First-principles data

Compound; Space group; Theory; Result
Bi4Ge5BO17F; P1; r2SCANh; conventional cell volume (Z = 1) 400.1 Å³
Mo7Ag; C2/m; PET-OMat-S (machine-learned potential); "volume of the conventional unit cell 255.3 Å³; number of atoms in the cell 16"
Fe2O3; P6/mmm; GGA-PBE; "unit cell volume 228.7 Å³; number of atoms in the cell 10"
Fe13Pt3; Pm-3m; r²SCAN; "volume of the unit cell 202.7 Å³; number of formula units Z 1; volume per atom 12.67 Å³"
AgInSeSO8; Cm; r²SCAN; "unit cell volume 336.9 Å³; number of formula units Z 2; volume per atom 14.04 Å³"
MnGeO4; Cmmm; PET-OMat-S (machine-learned potential); "unit cell volume 116.6 Å³; number of atoms in the cell 12"
Mg2La2Ag3AuAl2; C2; HSE; "cell volume 454.5 Å³; number of atoms in the cell 20; volume per atom 22.73 Å³"
HfTa4; C2/m; HSE; "cell volume 189.3 Å³; number of formula units Z 2"
RbKZnI4; P21/m; r2SCAN+rVV10; "unit cell volume (Z = 2) 577.8 Å³; volume per atom 41.27 Å³"
Na2AgRhO4; P2/m; r²SCAN; "unit cell volume 95.28 Å³; number of formula units Z 1"
SnAs (tin arsenide); F-43m; r2SCAN+rVV10; cell volume (8 atoms) 255.9 Å³
VMoB2; Amm2; r²SCAN; "unit cell volume 77.43 Å³; number of atoms in the cell 8; volume per atom 9.678 Å³"
Y4P2Se2S; P-42m; GGA-PBE; "conventional cell volume 280.8 Å³; number of atoms in the cell 9; volume per atom 31.20 Å³"
BeMg2SeTe2; Imm2; HSE; "unit-cell volume 325.5 Å³; number of atoms in the cell 12"
NaYPt2Sb2; P6_3/mmc; r²SCAN; unit-cell volume (12 atoms) 276.8 Å³
Cs2CaCdBr6; Fm-3m; mBEEF; "unit-cell volume 1478 Å³; number of formula units Z 4"
Sc2SbSe; P4/mmm; MACE-MPA-0 (machine-learned potential); "cell volume V 92.67 Å³; number of atoms in the cell 4"
Ti2C (dititanium carbide); P-3m1; vdW-DF3-opt2; "volume of the conventional unit cell 39.19 Å³; number of formula units Z 1; volume per atom 13.06 Å³"
La3Co3Ag; P6_3/m; r²SCAN; "conventional cell volume 331.5 Å³; number of atoms in the cell 14; volume per atom 23.68 Å³"
LiBiSi2O6; C2/c; r²SCAN; "volume of the conventional unit cell 515.6 Å³; number of formula units Z 4"
t-lanthanum niobate; -; GGA-PBE; unit cell volume (Z = 4) 346.4 Å³
Rb2MgVCl6; Pmma; r²SCAN; "unit cell volume 525.2 Å³; number of formula units Z 2"
Li2Y2FeS5; I4/mmm; r²SCAN; unit cell volume (Z = 2) 401.0 Å³
Sr2NBr; R-3m; r²SCAN; volume of the conventional unit cell (hexagonal axes, 12 atoms) 294.4 Å³